Calculated properties

| compound | symmetry | theory | result |
|---|---|---|---|
| La2NbIr4Ge3 | P-4m2 | r2SCAN meta-GGA | electric field gradient V_zz at La 6.29 ×10²¹ V/m²; magnitude of the La quadrupole coupling constant 31.3 MHz; highest La NQR frequency 6.69 MHz; electric field gradient V_zz at Nb 3.29 ×10²¹ V/m²; η_Q(Nb) 0.00 |
| calcium magnesium selenide (Ca3MgSe4) | P4/mmm, No. 123 | r²SCAN+rVV10 | electric field gradient V_zz at Mg -0.66 ×10²¹ V/m²; η_Q(Mg) 0.00; magnitude of the Mg quadrupole coupling constant 3.16 MHz; highest Mg NQR frequency 0.947 MHz |
| europium silver tungsten oxide (EuAgW2O8) | C2/m, No. 12 | r2SCAN meta-GGA | electric field gradient V_zz at Ag -7.16 ×10²¹ V/m²; η_Q(Ag) 0.30 |
| kappa-phase Hf9Mo4Ge | - | r2SCAN meta-GGA | electric field gradient V_zz at Ge -5.55 ×10²¹ V/m²; η_Q(Ge) 0.00; magnitude of the Ge quadrupole coupling constant 26.3 MHz; highest Ge NQR frequency 4.38 MHz |